{"formula": "Nb2RhIr", "sg": "P4/mmm", "xc": "r²SCAN", "D(EF) [per eV per atom]": 0.78}
{"formula": "TaTlFr2O4", "sg": "Imm2", "xc": "r2SCAN+rVV10", "m*h,b [m_0]": 1.3, "hole effective mass along the a axis [m_0]": 2.2, "c-axis hole effective mass [m_0]": 2.9}
{"formula": "NbZrSi", "sg": "Ima2", "xc": "r²SCAN", "ρ [g/cc]": 6.634, "average nearest-neighbor distance ⟨dNN⟩ [Å]": 2.680, "unit cell dimension a [Å]": 5.207, "b-axis lattice constant [Å]": 6.398, "cell length c [Å]": 6.378, "⟨d⟩ from the Nb site to its 4 NNs [Å]": 2.714}
{"formula": "GaY4PSe2", "sg": "P2/m", "xc": "r²SCAN", "shear modulus μ [GPa]": 47.7, "Young's modulus E [GPa]": 118, "ν": 0.24, "ρ [g/cc]": 5.24, "modulus of hydrostatic compression [GPa]": 74.1, "universal anisotropy factor AU": 0.72}
{"formula": "SnGd3S", "sg": "Pm-3m", "xc": "HSE06", "remark": "doubtful: it includes the strain energy of another functional's geometry", "formation energy from the elements [eV per atom]": -0.96}
{"formula": "fcc platinum(111) grown on cubic LaRh2(111)", "xc": "r2SCAN+rVV10", "shortest film–substrate distance [Å]": 2.67}
{"formula": "amorphous Te47Se36Sb17", "xc": "r2SCAN+rVV10", "remark": "a learned potential made the glass; this method failed its lab check; its conductivities tend to be low", "AF thermal conductivity at 300 K [W/(m K)]": 0.151, "Dth at 300 K [mm²/s]": 0.124}
{"formula": "Fr2MnF5", "sg": "P4/mmm", "xc": "r2SCAN+U", "ΔE_hull [meV per atom]": 0.0, "ρ [g/cc]": 5.37, "DFT+SOC formation energy [eV per atom]": -2.965}
{"formula": "PtSe2", "sg": "R-3m", "xc": "r2SCAN + spin-orbit coupling", "remark": "The undoped crystal's own electrons and holes change the coefficient by 10 μV/K or more up to 10¹⁹ per cm³ at 600 K and up to 10²⁰ at 900 K, and the second set's often at heavier doping and lower temperature too. Those values, of which some even have their sign reversed, hang on the gap, and on giving electrons and holes the same relaxation time. r2SCAN usually makes a gap too narrow. HSE06 gives these bands a gap of 0.76 eV", "intrinsic thermopower at 300 K [μV/K]": -388, "intrinsic thermopower at 600 K [μV/K]": -244, "intrinsic thermopower at 900 K [μV/K]": -191}
{"formula": "HfRu2Si", "sg": "Fm-3m", "case": "substitutional phosphorus impurity at the silicon site (P(Si)), at the defect's most favorable μ limit", "xc": "r2SCAN with HSE06 band edges", "formation energy E_f of the defect with charge +1 for a Fermi level at the top of the valence band [eV]": 1.30, "formation energy E_f of the defect with charge 0 for a Fermi level at the top of the valence band [eV]": 2.13}
{"formula": "In3ZnSr2", "sg": "Cm", "xc": "r²SCAN", "bulk modulus B0 [GPa]": 41}
{"formula": "Fe3RhAs4", "sg": "Pm", "xc": "r²SCAN", "average Bader charge of Fe [e]": 0.53, "average Bader charge of Rh [e]": -0.15, "average Bader charge of As [e]": -0.36}
{"formula": "V3SiC (0 1 0)", "sg": "Cmcm", "case": "terminated by a half-occupied layer of Si over 2 V", "xc": "r²SCAN", "surface energy σ [J/m²]": 2.63}
{"formula": "SiSe2", "sg": "P2_1/c", "case": "silicon vacancy defect (Vac(Si)), Wyckoff site 4e at 0.36, 0.2, 0.36, growth conditions giving the lowest defect formation energy", "xc": "r2SCAN+rVV10 with HSE06 band edges", "remark": "further charges may be stable", "formation energy E_f of the defect with charge +2 for a Fermi level at the top of the valence band [eV]": 0.86, "formation energy E_f of the defect with charge +1 for a Fermi level at the top of the valence band [eV]": 1.40, "formation energy E_f of the defect with charge 0 for a Fermi level at the top of the valence band [eV]": 1.91, "formation energy E_f of the defect with charge -1 for a Fermi level at the top of the valence band [eV]": 3.52, "formation energy E_f of the defect with charge -2 for a Fermi level at the top of the valence band [eV]": 5.43, "formation energy E_f of the defect with charge -3 for a Fermi level at the top of the valence band [eV]": 8.97}
{"formula": "In4Se3", "sg": "Pnnm", "xc": "r2SCAN+rVV10 and r2SCAN", "electron Fröhlich parameter αe": 0.440, "Eb (electron polaron) [meV]": 7.0, "polaron mass for electrons [m_0]": 0.13, "valence-band Fröhlich constant": 0.903, "hole polaron binding energy [meV]": 15, "mean longitudinal optical phonon energy [meV]": 16}
{"formula": "Au2AgSc", "sg": "Pmmn", "xc": "r²SCAN", "unscreened Drude plasma frequency ħω_p [eV]": 5.40, "minimum unscreened plasma energy over polarizations [eV]": 4.51, "lowest plasmon frequency [eV]": 10.02, "plasmonic figure of merit −ε′/ε″ at 633 nm": 0.53, "solar absorptance of an opaque sample [%]": 36, "fraction of daylight transmitted by a 10-nm-thick film [%]": 38}
{"formula": "AlAgSe2", "sg": "P3m1", "xc": "GGA-PBEsol", "theoretical bandgap energy [eV]": 0.87, "experiment": "AlAgSe2 (chalcopyrite, I-42d): band gap = 2.55 eV"}
{"formula": "Zr2Se", "sg": "P6_3/mmc", "xc": "LDA", "theoretical bandgap energy [eV]": 0.00}
{"formula": "Rh6FeTa", "sg": "P4/mmm", "xc": "GGA-PBEsol", "formation energy from the elements [eV per atom]": -0.31}
{"formula": "Ni3Ca2Sr2C5", "sg": "C2/m", "xc": "r²SCAN", "C44 [GPa]": 32.9, "C55 [GPa]": 68.9, "C66 [GPa]": 14.1, "C15 [GPa]": -6.2, "C25 [GPa]": 0.6, "C35 [GPa]": -18.6}
{"formula": "RhAgCl4", "sg": "C2/m", "xc": "r2SCAN+rVV10", "CB effective mass mn* within the layers [m_0]": 1.4, "electron DOS effective mass [m_0]": 6.3, "CB effective density of states at 300 K [cm⁻³]": 4e+20, "energy separation between the two lowest conduction bands [eV]": 0.43, "hole mass [m_0]": 1.6, "hole eff. mass (in-plane) [m_0]": 1.1}
{"formula": "cubic In2ZnS4", "sg": "Fd-3m", "case": "zinc vacancy defect (Vac(Zn)), at the defect's most favorable μ limit", "xc": "r2SCAN with HSE06 band edges", "remark": "further charges may be stable", "formation energy E_f of the defect with charge +4 for a Fermi level at the top of the valence band [eV]": -1.75, "formation energy E_f of the defect with charge +2 for a Fermi level at the top of the valence band [eV]": -0.13, "formation energy E_f of the defect with charge +1 for a Fermi level at the top of the valence band [eV]": 1.23, "formation energy E_f of the defect with charge 0 for a Fermi level at the top of the valence band [eV]": 2.35, "formation energy E_f of the defect with charge -2 for a Fermi level at the top of the valence band [eV]": 3.46}
{"formula": "VTi2Te4", "sg": "C2/m", "xc": "r2SCAN+rVV10", "bulk modulus B0 [GPa]": 57}
{"formula": "Al4Au3MgY2", "sg": "P-4m2", "xc": "r²SCAN", "average Bader charge of Y [e]": 1.72, "average Bader charge of Mg [e]": 1.51, "average Bader charge of Au [e]": -3.07, "average Bader charge of Al [e]": 1.07}
{"formula": "NiAs-type IrSn", "sg": "P63/mmc", "case": "at 300 K", "xc": "r²SCAN", "3rd-order/2nd-order force ratio in percent for thermal displacements with classical statistics": 21, "percentage contribution of four-phonon processes to the scattering of heat-carrying phonons": 6, "percentage contribution of tunneling to thermal conductivity": 1}
{"formula": "Ba4AsO", "sg": "Cm", "xc": "r2SCAN+rVV10", "shortest Ba–O bond length [Å]": 2.41, "shortest Ba–As bond length [Å]": 3.16}
{"formula": "Ti4GeC3 MAX phase", "xc": "r²SCAN", "maximum phonon wavenumber [1/cm]": 713, "phonon band centre [1/cm]": 391, "ΘD from the first moment of the phonon DOS [K]": 751, "width of the widest forbidden frequency range between phonon bands [1/cm]": 82, "E_ZPE [meV per atom]": 72.8, "specific heat at constant volume at 298 K [kJ/(kg K)]": 0.488}
{"formula": "Al4GaCuSe8", "sg": "P-42m", "xc": "HSE06", "high-frequency relative permittivity": 5.95, "refraction index": 2.44, "Δn": 0.041, "optical reflectivity at photon energies below Eg": 0.175, "electronic polarizability αe [Å³ per formula unit]": 49.6}
{"formula": "AlGa2Y5", "sg": "I4/mcm", "xc": "r²SCAN", "slope of ln(magnetic moment) vs. ln(volume)": 0.59, "modulus of hydrostatic compression [GPa]": 60.2}
{"formula": "VSrHO2", "sg": "P4/mmm", "xc": "r²SCAN", "main component Vzz of the EFG tensor at H [×10²¹ V/m²]": 1.04, "ηQ(H)": 0.00, "H quadrupolar coupling constant CQ (absolute value) [MHz]": 0.072, "frequency of the uppermost H NQR line [MHz]": 0.054}
{"formula": "Ni5Co", "sg": "P2/m", "case": "under biaxial strain of +1% in the (100) plane", "xc": "GGA-PBEsol", "volume [Å³ per atom]": 10.5}
{"formula": "YBr", "sg": "R-3m", "xc": "r2SCAN+rVV10", "ΔE_hull [meV per atom]": 4, "atomisation energy per atom [eV per atom]": 4.38, "ρ [g/cc]": 4.63}